{"formula": "CuNi(SeO3)2", "sg": "P21/c", "xc": "r2SCAN+U", "current spin polarization P (maximized over direction) [%]": 0.0, "maximum altermagnetic spin splitting [eV]": 0.00, "average AM spin splitting [eV]": 0.000, "energy gain of the most stable altermagnetic configuration over the lowest non-altermagnetic one [meV per magnetic atom]": -4.5}
{"formula": "NaNi(SO4)F", "sg": "C2/c", "xc": "r2SCAN+U", "current spin polarization P (maximized over direction) [%]": 0.0, "maximum altermagnetic spin splitting [eV]": 0.00, "average AM spin splitting [eV]": 0.000, "energy gain of the most stable altermagnetic configuration over the lowest non-altermagnetic one [meV per magnetic atom]": -1.8}